First-principles data

GaSiO3 in P-31m | r2SCAN | average sound velocity v_m: 4.77 km s⁻¹ | max. P-wave velocity V_P over all directions: 8.95 km s⁻¹ | lowest elastic wave velocity along any direction: 3.43 km s⁻¹ | polycrystalline acoustic impedance: 33.4 MRayl | Cahill–Watson–Pohl κ_L,min at T = 300 K: 1.38 W/mK
RaPo in Fm-3m | r2SCAN | average sound velocity v_m: 1.55 km s⁻¹ | max. P-wave velocity V_P over all directions: 2.95 km s⁻¹ | lowest elastic wave velocity along any direction: 1.15 km s⁻¹ | polycrystalline acoustic impedance: 18.0 MRayl | Cahill–Watson–Pohl κ_L,min at T = 300 K: 0.22 W/mK
Lu2Hf2O7 in C2/m | r2SCAN | average sound velocity v_m: 2.03 km s⁻¹ | max. P-wave velocity V_P over all directions: 6.17 km s⁻¹ | lowest elastic wave velocity along any direction: 0.75 km s⁻¹ | polycrystalline acoustic impedance: 35.4 MRayl | Cahill–Watson–Pohl κ_L,min at T = 300 K: 0.69 W/mK
ordered Mg0.5Zn0.5O in Pna2_1 | r2SCAN | average sound velocity v_m: 3.68 km s⁻¹ | max. P-wave velocity V_P over all directions: 6.94 km s⁻¹ | lowest elastic wave velocity along any direction: 3.23 km s⁻¹ | polycrystalline acoustic impedance: 29.1 MRayl | Cahill–Watson–Pohl κ_L,min at T = 300 K: 1.17 W/mK